First-principles data

DFT-HSE06 predicts that B substituting for Si at the CoSi(001)/Si(001) interface (1.35×10¹⁴ per cm²) (remark: the contact is strongly strained; an idealized interface; the same calculation in r2SCAN failed its lab check) has an energy on the substitutional site in the interior of Si relative to the main interface site of 0.94 eV, a solute energy relative to the main interface site (Si site, third atomic layer on the Si side) of 0.49 eV, an energy change on moving the impurity from the main interface site to a substitutional site in the second atomic layer of Si of 0.16 eV, a substitutional impurity energy in the first atomic plane of silicon, referenced to the principal interfacial site of 0.00 eV and an energy at the Si site in bulk CoSi relative to the main interface site of 1.33 eV.

DFT-r2SCAN gives yttrium substitution for nickel at the type B interface between NiSi2(111) and Si(111) (1.95×10¹⁴ per cm²) (remark: another sort of site lies lower; a lone dopant may differ; an idealized interface; this method failed its lab check) an energy of an interstitial in bulk Si relative to the main interface site of 2.39 eV, an energy of the interstitial configuration at the interface, measured from the primary interface site of -0.59 eV, a relative energy (Ni site in the 2nd atomic layer of NiSi2 vs. main interface site) of 0.00 eV, an energy at the Si site in bulk NiSi2 relative to the main interface site of 0.58 eV and an energy at the Ni site in bulk NiSi2 relative to the main interface site of 2.99 eV.

DFT-HSE06 gives the fluorine interstitial defect at the interface formed by Si0.5Ge0.5 on the (001) face of germanium (1.55×10¹⁴ per cm²) (remark: the alloy is an ordered stand-in) an energy of an interstitial in bulk Ge relative to the main interface site of 0.28 eV, an energy of the interstitial configuration at the interface, measured from the primary interface site of 0.00 eV and a ΔE (main interface site → interstitial site in bulk Si0.5Ge0.5) of 0.10 eV.

DFT-r2SCAN predicts that Sb in place of Ge or Si at the interface of Si0.5Ge0.5 on Si(111) (1.95×10¹⁴ per cm²) (remark: the alloy is an ordered stand-in) has an energy on the substitutional site in the interior of Si relative to the main interface site of -0.01 eV, an energy change on moving the solute from the main interface site to a substitutional site in the 6th Si atomic layer of -0.01 eV, a solute energy relative to the main interface site (Si site, third atomic layer on the Si side) of 0.00 eV, an energy change on moving the impurity from the main interface site to a substitutional site in the second atomic layer of Si of 0.01 eV, a substitutional impurity energy in the first atomic plane of silicon, referenced to the principal interfacial site of 0.01 eV and an energy at the Si site in bulk Si0.5Ge0.5 relative to the main interface site of 0.12 eV.